r2SCAN gives Ca3Ni3Zn in #63 an interband ε2 (3 eV) of 10 and an interband ε2 (5 eV) of 2.9. PBEsol on HSE06 bands + SOC predicts that hole-type charge carriers in rocksalt magnesium sulfide in #225 (remark: The power factor isn't converged with the carriers' mesh of wavevectors) has a drift mobility at 300 K of 17 cm²/(V s), a weighted mobility at 300 K of 54 cm²/(V s), a diffusion coefficient at 300 K of 0.44 cm²/s, a momentum relaxation time at 300 K of 11 fs, an acoustic branches share of resistance to nearest 5 percent of 15 and a conductivity mass at 300 K of 1.2 m_e.